CoAl(110) on VSi-ended V3Si(001) (A15 structure) was studied in r²SCAN+rVV10, where its W_sep equals 4.32 J m-2, its effective work of adhesion min(W_sep, 2γ_metal) equals 4.32 J m-2, its angle of contact equals 52 ° and its vertical distance across the interface equals 2.02 Å. Within r²SCAN+rVV10, a NaTl-type LiGa(100)/emplectite BiCuS2(001) junction is found to have a shortest nearest-neighbour distance across the interface of 2.30 Å and an interfacial dipole energy of -1.20 eV. Cs2RbAgCl4 in Cmcm was studied in r²SCAN+rVV10 shifted to the HSE06 gap, where its absorption threshold for vertical transitions at α = 1 μm⁻¹ equals 4.67 eV, its calculated optical absorption onset relative to Eg equals 0.10 eV, its absorption threshold for vertical transitions at α = 10 μm⁻¹ equals 5.22 eV, its α_dir(589 nm) equals 0.00 per μm and its photovoltaic efficiency limit of a 0.5 μm film from direct optical transitions equals 0.0 %. a-Ta-La-Al-O (cation ratio Ta:La:Al = 60:23:17) was studied in r²SCAN (remark: a learned potential made the glass), where its static dielectric constant equals 19.310. Ag-site Cd (next to 8 Ag and 4 Cu) in Ag5Cu4 in P31m (with 6.67% cadmium) was studied in HSE06 (remark: doubtful), where its density of states within about 0.4 eV of the Fermi energy equals 0.282 states/eV per atom. Within r²SCAN+rVV10 with HSE06 band edges, F-43m LiZnP(110) on I4/mmm Pr2O2Te(103) (remark: 4f levels left out) is found to have a VBM of LiZnP relative to Pr2O2Te of 0.419 eV and a CBM of LiZnP relative to Pr2O2Te of 0.0236 eV. Within r²SCAN and r²SCAN+rVV10, W2MoSe6 in P3m1 is found to have an ordinary refractive index of 3.803 and an index of refraction for c-polarized light of 2.366. Within r²SCAN, Cd2InPaO6 in R3 is found to have an electron band mass of 0.49 m_e. Within r²SCAN, Zr3InN in R-3c is found to have a Drude plasma frequency of 1.82 eV, a Fermi velocity vF (rms) of 2.02 ×10⁵ m/s, a ρ0λ product of 32.3 ×10⁻¹⁶ Ω m², a lowest plasma frequency ωp of 1.74 eV, a maximum plasma frequency of 1.97 eV and an electrical resistivity times electron mean free path (ρ·λ) for transport along the best axis of 27.9 ×10⁻¹⁶ Ω m². SnGeSi4 in P3m1 (uniaxial strain ∥ [0001]: +1.6%, transverse dimensions constant) was studied in PET-MAD-S 1.6 (machine-learned potential), where its lowest optical phonon frequency at Γ (imaginary shown as negative) equals 39.13 cm-1. Pm-3m SrHg(111) on I4/mcm Ta5Si3(101) was studied in r²SCAN+rVV10, where its W_sep equals 2.07 J m-2, its shortest nearest-neighbour distance across the interface equals 2.76 Å and its interfacial contact potential equals -1.24 eV. Within r²SCAN shifted to the HSE06 gap, KCuF3 in P4/mbm is found to have an absorption threshold for vertical transitions at α = 1 μm⁻¹ of 4.46 eV, a calculated optical absorption onset relative to Eg of 0.04 eV, an absorption threshold for vertical transitions at α = 10 μm⁻¹ of 4.46 eV, an α_dir(589 nm) of 0.00 per μm and a photovoltaic efficiency limit of a 0.5 μm film from direct optical transitions of 0.0 %.